First-principles data

titanium orthosilicate (TiSiO$_{4}$) (space group P4$_{1}$22) by PBE+U -> unit cell volume 500.6 Å³, number of formula units Z 4, volume per atom 20.86 Å³
Ba$_{3}$Sc$_{2}$O$_{5}$Se (space group P4/mmm) by DFT-r2SCAN -> volume of the conventional unit cell (Z = 1) 200.6 Å³
SrCaTi$_{2}$O$_{6}$ (space group Fm$\bar{3}$m) by SCAN -> volume of the conventional unit cell (40 atoms) 467.0 Å³
Ti3NbSi8 (space group Amm2) by BLYP -> volume of the conventional unit cell (Z = 2) 373.7 Å³, volume per atom 15.57 Å³